crystal, symmetry, system, method, remark, result
GeS (germanium(II) sulfide), -, 2D sheet, DFT-PBEsol, doubtful, EA 4.06 eV
BaRh2Si9(010), "C2/c, monoclinic", "terminated by half a layer of Si, with Ba beneath, from the bulk band edges", DFT (r2SCAN), -, surface EA 4.62 eV
SnS2 (stannic sulfide), -, "2D sheet, +2.4% equibiaxial in-plane strain", HSE06@PBE, -, EA 5.05 eV
La3Y13O24(21-1), "C2, monoclinic", "terminated by 3 O, with 6 O beneath, from the bulk band edges", DFT (r2SCAN), -, surface EA 1.56 eV
perovskite YRuO3(001), -, "terminated by 2 O, with O beneath, from the bulk band edges", DFT (r2SCAN), -, surface EA 4.08 eV
K2BeF4, Pnma, "(100) surface, ending in KF over K, from the bulk band edges", DFT (r2SCAN), -, surface EA -0.26 eV
BeSiSb2(001), "I-42d, tetragonal", "terminated by half a layer of Sb, with BeSi beneath, from the bulk band edges", r2SCAN+rVV10, -, surface EA 4.15 eV
Zn2OSe, I-42d, "(101) surface, ending in half a plane of Zn over Se, from the bulk band edges", hybrid DFT (HSE06), -, surface EA 4.60 eV
Ag2ZnI4 (silver zinc iodide), "Pmn21, orthorhombic", "(010) surface, terminated by 2 I, with Zn beneath, from the bulk band edges", hybrid DFT (HSE06), -, surface EA 3.80 eV
CsBr3, Pnma, "(001) surface, 14.3 Å film", DFT (r2SCAN), -, surface EA 4.15 eV
GaIrS(110), "Pmn21, orthorhombic", "GaS-terminated, with Ir beneath, from the bulk band edges", hybrid DFT (HSE06), -, surface EA 4.09 eV
Cd2ZnS3(010), "Imm2, orthorhombic", "CdS-terminated, with ZnS beneath, from the bulk band edges", DFT (r2SCAN), -, surface EA 4.43 eV
KNaThF6(10-10), "P-3, trigonal", "F-terminated, with half a layer of Na and F beneath, from the bulk band edges", hybrid DFT (HSE06), -, surface EA -0.04 eV
Bi3(TeO6)(BO3), "P63, hexagonal", "(10-10) surface, terminated by 2 O, with O beneath, from the bulk band edges", DFT (r2SCAN), -, surface EA 3.57 eV
BiOSe, I4/mmm, "(103) surface, ending in half a plane of Bi over OSe, from the bulk band edges", DFT (r2SCAN), -, surface EA 4.50 eV
ilmenite-type zinc tin trioxide(10-14), -, "O-terminated, with 2 O beneath, from the bulk band edges", DFT (r2SCAN), -, surface EA 5.58 eV
GaAlSe3, "C2/m, monoclinic", "2D sheet, 1-layer-thick film", PBEsol+D3(BJ), -, surface EA 4.40 eV
V6WO12(11-20), "R-3, rhombohedral", d_slab = 8.9 Å, r2SCAN+rVV10, -, surface EA 3.66 eV
fergusonite lutetium orthotantalate(110), "C2/c, monoclinic", "LuO-terminated, with O beneath, from the bulk band edges", DFT (r2SCAN), -, surface EA 1.25 eV
DyAgSe2, I41md, "(100) surface, ending in DyAgSe2 over DyAgSe2, from the bulk band edges", hybrid DFT (HSE06), 4f levels left out, surface EA 3.05 eV
K2PdBr4 (dipotassium tetrabromopalladate), "P4/mmm, tetragonal", "(111) surface, Br-terminated, with K2PdBr2 beneath, from the bulk band edges", r2SCAN+rVV10, -, surface EA 4.83 eV
NaF3(11-20), "R-3m, rhombohedral", d_slab = 3.7 Å, vdW-DF2, -, surface EA 6.93 eV
MnSb2F12(011), "P-1, triclinic", "F-terminated, with F and F beneath, from the bulk band edges", hybrid DFT (HSE06), -, surface EA 5.58 eV
Cr(SO4)F(10-1), "C2/c, monoclinic", "O-terminated, with CrSO2F beneath, from the bulk band edges", r2SCAN+U, -, surface EA 5.09 eV